Calculations on Cr1 Cu1 Ti2 (space group P4/mmm) with r2SCAN meta-GGA yield an imaginary dielectric function ε2 (interband only) at 0.5 eV of 44, an imaginary dielectric function ε2 (interband only) at 0.75 eV of 24, an imaginary dielectric function ε2 (interband only) at 1 eV of 17, an imaginary dielectric function ε2 (interband only) at 1.25 eV of 19, an imaginary dielectric function ε2 (interband only) at 1.5 eV of 21 and an imaginary dielectric function ε2 (interband only) at 2 eV of 22.
With r2SCAN+SOC, we obtain for electrons as charge carriers in Ba1 F2 O5 Te1 W1 (space group P21/c) (remark: The electrons are so heavy that they may hop rather than move in bands, which the calculation assumes) a peak thermoelectric power factor per relaxation time at 300 K of 5.2 ×10¹⁰ W/(m K² s), a peak thermoelectric power factor per relaxation time at 600 K of 5.4 ×10¹⁰ W/(m K² s) and a peak thermoelectric power factor per relaxation time at 900 K of 7.4 ×10¹⁰ W/(m K² s).